First-principles data

W<sub>5</sub>V<sub>3</sub> (#65)
functional: LAK
reflectivity R(λ = 589 nm): 57.56 %
refractive index n (λ = 589 nm): 3.540
refractive index n (λ = 193 nm): 1.329
optical extinction coefficient at a wavelength of 193 nm: 3.328

GeMg4O5 (I4/mmm), at 5 GPa
functional: r²SCAN
remark: doubtful
reflectivity R(λ = 589 nm): 15.25 %
optical extinction coefficient at a wavelength of 589 nm: 0.482